According to r²SCAN+rVV10, Lu3AsS3 (Pm-3m) has a unit-cell volume (Z = 1) of 160.2 Å³. At the r²SCAN+rVV10 level, NaAuTe (P21/m) shows a unit-cell volume (6 atoms) of 170.3 Å³. According to LDA, InTe (#221) has a unit-cell volume of 53.27 Å³, a number of atoms in the cell of 2 and a volume per atom of 26.63 Å³. At the r2SCAN level, Ca2SnN2 (#64) shows a unit-cell volume (Z = 8) of 684.8 Å³ and a volume per atom of 17.12 Å³. At the PBE+U level, EuSmCo5Zn2 (#166) shows a unit-cell volume (hexagonal axes, 54 atoms) of 846.2 Å³ and a volume per atom of 15.67 Å³. At the PBEsol+D3(BJ) level, CsLiCdS2 (#119) shows a unit-cell volume of 233.9 Å³ and a number of atoms in the cell of 10. According to LDA, A15 Mo3Ge has a unit-cell volume of 115.7 Å³, a number of atoms in the cell of 8 and a volume per atom of 14.46 Å³. At the SevenNet-l3i5 (machine-learned potential) level, La4CoBi2 (#139) shows a unit-cell volume of 470.9 Å³, a number of atoms in the cell of 14 and a volume per atom of 33.64 Å³.